DFT results

r2SCAN run on AlGaHf (Cmmm) finished: permittivity at 633 nm (ε1) = 6.0, permittivity at 633 nm (ε2) = 23
r2SCAN run on Os7Sc4Ge6 (Im-3m) finished: net moment = 0.1 μB per atom